{"compound": "zirconium(IV) sulfide (ZrS2)", "space_group": "P63/mmc", "method": "r2SCAN+rVV10 shifted to the HSE06 gap", "theoretical absorption onset energy minus bandgap [eV]": 0.65, "direct optical absorption onset E_onset at 10 μm⁻¹ [eV]": 2.58, "direct-transition absorption coefficient α(589 nm) [per μm]": 0.00, "theoretical maximum power conversion efficiency of a 0.5 μm thick solar cell from direct absorption [%]": 10.7}
{"compound": "Ag3In2(AsO4)3", "space_group": "C2/c", "method": "r2SCAN shifted to the HSE06 gap", "theoretical absorption onset energy minus bandgap [eV]": 0.81, "direct optical absorption onset E_onset at 10 μm⁻¹ [eV]": 4.86, "direct-transition absorption coefficient α(589 nm) [per μm]": 0.20, "theoretical maximum power conversion efficiency of a 0.5 μm thick solar cell from direct absorption [%]": 9.5}
{"compound": "AcAgOS", "space_group": "P4/nmm", "method": "r2SCAN shifted to the HSE06 gap", "theoretical absorption onset energy minus bandgap [eV]": 0.04, "direct optical absorption onset E_onset at 10 μm⁻¹ [eV]": 3.78, "direct-transition absorption coefficient α(589 nm) [per μm]": 0.00, "theoretical maximum power conversion efficiency of a 0.5 μm thick solar cell from direct absorption [%]": 16.8}
{"compound": "BiCuMo2O8", "space_group": "P1", "method": "r2SCAN shifted to the HSE06 gap", "theoretical absorption onset energy minus bandgap [eV]": 0.25, "direct optical absorption onset E_onset at 10 μm⁻¹ [eV]": 2.19, "direct-transition absorption coefficient α(589 nm) [per μm]": 4.1, "theoretical maximum power conversion efficiency of a 0.5 μm thick solar cell from direct absorption [%]": 18.9}
{"compound": "C16H11Cl3O5", "space_group": "P-1", "method": "r2SCAN+rVV10 shifted to the HSE06 gap", "theoretical absorption onset energy minus bandgap [eV]": 0.17, "direct optical absorption onset E_onset at 10 μm⁻¹ [eV]": 2.38, "direct-transition absorption coefficient α(589 nm) [per μm]": 0.00, "theoretical maximum power conversion efficiency of a 0.5 μm thick solar cell from direct absorption [%]": 13.6}
{"compound": "InTiPSe5", "space_group": "C2/m", "method": "r2SCAN+rVV10 shifted to the HSE06 gap", "theoretical absorption onset energy minus bandgap [eV]": 0.43, "direct optical absorption onset E_onset at 10 μm⁻¹ [eV]": 1.69, "direct-transition absorption coefficient α(589 nm) [per μm]": 15, "theoretical maximum power conversion efficiency of a 0.5 μm thick solar cell from direct absorption [%]": 17.1}
{"compound": "molybdenum(VI) tetrachloride oxide (MoOCl4)", "space_group": "P-1", "method": "r2SCAN+rVV10 shifted to the HSE06 gap", "theoretical absorption onset energy minus bandgap [eV]": 0.05, "direct optical absorption onset E_onset at 10 μm⁻¹ [eV]": 2.52, "direct-transition absorption coefficient α(589 nm) [per μm]": 0.00, "theoretical maximum power conversion efficiency of a 0.5 μm thick solar cell from direct absorption [%]": 14.2}
{"compound": "Mg3GaAs3", "space_group": "Pnma", "method": "r2SCAN shifted to the HSE06 gap", "theoretical absorption onset energy minus bandgap [eV]": 0.67, "direct optical absorption onset E_onset at 10 μm⁻¹ [eV]": 2.08, "direct-transition absorption coefficient α(589 nm) [per μm]": 12, "theoretical maximum power conversion efficiency of a 0.5 μm thick solar cell from direct absorption [%]": 18.4}
{"compound": "LiTaN2", "space_group": "C2/c", "method": "r2SCAN shifted to the HSE06 gap", "theoretical absorption onset energy minus bandgap [eV]": 0.91, "direct optical absorption onset E_onset at 10 μm⁻¹ [eV]": 2.91, "direct-transition absorption coefficient α(589 nm) [per μm]": 0.11, "theoretical maximum power conversion efficiency of a 0.5 μm thick solar cell from direct absorption [%]": 8.6}
{"compound": "NaSnP", "space_group": "P63mc", "method": "r2SCAN+rVV10 shifted to the HSE06 gap", "theoretical absorption onset energy minus bandgap [eV]": 0.86, "direct optical absorption onset E_onset at 10 μm⁻¹ [eV]": 2.47, "direct-transition absorption coefficient α(589 nm) [per μm]": 2.5, "theoretical maximum power conversion efficiency of a 0.5 μm thick solar cell from direct absorption [%]": 11.3}
{"compound": "Sr5Bi3H", "space_group": "I4/mcm", "method": "r2SCAN shifted to the HSE06 gap+SOC", "theoretical absorption onset energy minus bandgap [eV]": 0.60, "direct optical absorption onset E_onset at 10 μm⁻¹ [eV]": 1.47, "direct-transition absorption coefficient α(589 nm) [per μm]": 27, "theoretical maximum power conversion efficiency of a 0.5 μm thick solar cell from direct absorption [%]": 8.2}
{"compound": "Ba2CdSbP", "space_group": "P21/m", "method": "r2SCAN+rVV10 shifted to the HSE06 gap", "theoretical absorption onset energy minus bandgap [eV]": 0.47, "direct optical absorption onset E_onset at 10 μm⁻¹ [eV]": 1.83, "direct-transition absorption coefficient α(589 nm) [per μm]": 21, "theoretical maximum power conversion efficiency of a 0.5 μm thick solar cell from direct absorption [%]": 21.0}
{"compound": "Fe2RuI8", "space_group": "C2/m", "method": "r2SCAN+U+rVV10 shifted to the HSE06 gap", "theoretical absorption onset energy minus bandgap [eV]": 0.26, "direct optical absorption onset E_onset at 10 μm⁻¹ [eV]": 1.73, "theoretical maximum power conversion efficiency of a 0.5 μm thick solar cell from direct absorption [%]": 25.3}
{"compound": "Ag5VS4F2", "space_group": "Amm2", "method": "r2SCAN shifted to the HSE06 gap", "theoretical absorption onset energy minus bandgap [eV]": 0.25, "direct optical absorption onset E_onset at 10 μm⁻¹ [eV]": 1.58, "direct-transition absorption coefficient α(589 nm) [per μm]": 24, "theoretical maximum power conversion efficiency of a 0.5 μm thick solar cell from direct absorption [%]": 25.5}
{"compound": "Tl3Nd2PmSe6", "space_group": "C2/m", "method": "r2SCAN+rVV10 shifted to the HSE06 gap", "remark": "4f levels left out", "theoretical absorption onset energy minus bandgap [eV]": 0.98, "direct optical absorption onset E_onset at 10 μm⁻¹ [eV]": 3.40, "direct-transition absorption coefficient α(589 nm) [per μm]": 0.00, "theoretical maximum power conversion efficiency of a 0.5 μm thick solar cell from direct absorption [%]": 5.7}
{"compound": "CuMnTaO6", "space_group": "P42nm", "method": "r2SCAN+U shifted to the HSE06 gap", "theoretical absorption onset energy minus bandgap [eV]": 0.29, "direct optical absorption onset E_onset at 10 μm⁻¹ [eV]": 2.30, "direct-transition absorption coefficient α(589 nm) [per μm]": 0.53, "theoretical maximum power conversion efficiency of a 0.5 μm thick solar cell from direct absorption [%]": 17.9}
{"compound": "thallium hexachloroosmate (Tl2OsCl6)", "space_group": "I4/mmm", "method": "r2SCAN+rVV10 shifted to the HSE06 gap", "theoretical absorption onset energy minus bandgap [eV]": 0.18, "direct optical absorption onset E_onset at 10 μm⁻¹ [eV]": 2.63, "direct-transition absorption coefficient α(589 nm) [per μm]": 1.8, "theoretical maximum power conversion efficiency of a 0.5 μm thick solar cell from direct absorption [%]": 14.4}
{"compound": "PbHgBr2", "space_group": "R-3m", "method": "r2SCAN+rVV10 shifted to the HSE06 gap", "theoretical absorption onset energy minus bandgap [eV]": 0.50, "direct optical absorption onset E_onset at 10 μm⁻¹ [eV]": 3.35, "direct-transition absorption coefficient α(589 nm) [per μm]": 0.00, "theoretical maximum power conversion efficiency of a 0.5 μm thick solar cell from direct absorption [%]": 7.0}
{"compound": "NaVCl2F4", "space_group": "C2/m", "method": "r2SCAN shifted to the HSE06 gap", "theoretical absorption onset energy minus bandgap [eV]": 0.00, "direct optical absorption onset E_onset at 10 μm⁻¹ [eV]": 2.65, "direct-transition absorption coefficient α(589 nm) [per μm]": 0.00, "theoretical maximum power conversion efficiency of a 0.5 μm thick solar cell from direct absorption [%]": 10.0}
{"compound": "TiTa2O6", "space_group": "P42/mnm", "method": "r2SCAN+U shifted to the HSE06 gap", "theoretical absorption onset energy minus bandgap [eV]": 0.00, "direct optical absorption onset E_onset at 10 μm⁻¹ [eV]": 1.10}
{"compound": "Mn6OF11", "space_group": "C2", "method": "r2SCAN+U shifted to the HSE06 gap", "theoretical absorption onset energy minus bandgap [eV]": 0.11, "direct optical absorption onset E_onset at 10 μm⁻¹ [eV]": 2.13, "theoretical maximum power conversion efficiency of a 0.5 μm thick solar cell from direct absorption [%]": 28.8}
{"compound": "defect chalcopyrite HgAl2Se4", "space_group": "I-4", "method": "r2SCAN shifted to the HSE06 gap", "theoretical absorption onset energy minus bandgap [eV]": 0.04, "direct optical absorption onset E_onset at 10 μm⁻¹ [eV]": 3.16, "direct-transition absorption coefficient α(589 nm) [per μm]": 0.00, "theoretical maximum power conversion efficiency of a 0.5 μm thick solar cell from direct absorption [%]": 13.1}
{"compound": "SrRuF6", "space_group": "C2", "method": "r2SCAN shifted to the HSE06 gap", "theoretical absorption onset energy minus bandgap [eV]": 0.01, "direct optical absorption onset E_onset at 10 μm⁻¹ [eV]": 6.11, "direct-transition absorption coefficient α(589 nm) [per μm]": 0.00, "theoretical maximum power conversion efficiency of a 0.5 μm thick solar cell from direct absorption [%]": 2.7}
{"compound": "Ba2PH", "space_group": "P21/c", "method": "r2SCAN+rVV10 shifted to the HSE06 gap", "theoretical absorption onset energy minus bandgap [eV]": 0.10, "direct optical absorption onset E_onset at 10 μm⁻¹ [eV]": 2.31, "direct-transition absorption coefficient α(589 nm) [per μm]": 2.2, "theoretical maximum power conversion efficiency of a 0.5 μm thick solar cell from direct absorption [%]": 23.7}